We ran DFT (r2SCAN) on Mg6In2N (Fm-3m, #225) and found that its root-mean-square Fermi velocity is 0.75 ×10⁶ m/s, its logarithmic moment ωln of the Eliashberg function is 16 meV, its root-mean-square phonon energy ħω_2 weighted by electron–phonon coupling is 24 meV, its product λ⟨ω²⟩ of electron-phonon coupling strength and mean-square phonon energy is 230 meV², its λ-weighted median phonon energy is 18 meV and its high-energy cut-off of the phonon spectrum is 56 meV.
When B2 ScAg (Pm-3m) is calculated with DFT (r2SCAN), the root-mean-square Fermi velocity is 0.57 ×10⁶ m/s, the logarithmic moment ωln of the Eliashberg function is 9.9 meV, the root-mean-square phonon energy ħω_2 weighted by electron–phonon coupling is 14 meV, the product λ⟨ω²⟩ of electron-phonon coupling strength and mean-square phonon energy is 84 meV², the λ-weighted median phonon energy is 7.9 meV and the high-energy cut-off of the phonon spectrum is 28 meV.
When rock-salt LaTe (Fm-3m) is calculated with DFT (r2SCAN), the root-mean-square Fermi velocity is 0.66 ×10⁶ m/s, the logarithmic moment ωln of the Eliashberg function is 8.4 meV, the root-mean-square phonon energy ħω_2 weighted by electron–phonon coupling is 10 meV, the product λ⟨ω²⟩ of electron-phonon coupling strength and mean-square phonon energy is 49 meV², the λ-weighted median phonon energy is 8.6 meV and the high-energy cut-off of the phonon spectrum is 18 meV.
We ran DFT (r2SCAN) on Sr2Pd3P3 (Immm, #71) and found that its root-mean-square Fermi velocity is 0.53 ×10⁶ m/s, its logarithmic moment ωln of the Eliashberg function is 14 meV, its root-mean-square phonon energy ħω_2 weighted by electron–phonon coupling is 20 meV, its product λ⟨ω²⟩ of electron-phonon coupling strength and mean-square phonon energy is 150 meV², its λ-weighted median phonon energy is 12 meV and its high-energy cut-off of the phonon spectrum is 45 meV.